Computed values

With HSE06, as a correction to r2SCAN+rVV10, we obtain for the (100) Cd$_5$S$_5$HCl surface (Pmn2$_1$) a surface HSE06 ionization potential of 6.71 eV and a depth of the HSE06 conduction band minimum below the vacuum level of 4.29 eV.

Calculations on the (100) surface of HoVO4 (I41/amd) with HSE06, as a correction to r2SCAN+rVV10 (remark: 4f levels left out) yield a surface HSE06 ionization potential of 8.75 eV and a depth of the HSE06 conduction band minimum below the vacuum level of 4.27 eV.

With HSE06, as a correction to r2SCAN+rVV10, we obtain for the (010) surface of BaGe7N10 (Pc) (atoms: as cut) a surface HSE06 ionization potential of 5.37 eV and a depth of the HSE06 conduction band minimum below the vacuum level of 1.50 eV.

With HSE06, as a correction to r2SCAN+rVV10, we obtain for the (110) In$_2$ZnGeN$_4$ surface (I$\bar{4}$2m) (remark: from the mean of two faces 0.9 eV apart) a surface HSE06 ionization potential of 6.16 eV and a depth of the HSE06 conduction band edge below the vacuum level at the most stable surface of 4.59 eV.

With HSE06, as a correction to r2SCAN+rVV10, we obtain for the (0001) surface of Ni2V2O7 (P-3) (against: GaN) a surface HSE06 ionization potential of 9.74 eV and a depth of the HSE06 conduction band minimum below the vacuum level of 7.29 eV.

With HSE06, as a correction to r2SCAN+rVV10, we obtain for the (100) GaLaSe$_2$ surface (Pmc2$_1$) a surface HSE06 ionization potential of 4.63 eV and a depth of the HSE06 conduction band minimum below the vacuum level of 3.88 eV.

Calculations on the (0001) Sb$_2$O$_{11}$S$_2$ surface (R32) with HSE06, as a correction to r2SCAN+rVV10 yield a surface HSE06 ionization potential of 10.60 eV and a depth of the HSE06 conduction band edge below the vacuum level at the most stable surface of 6.44 eV.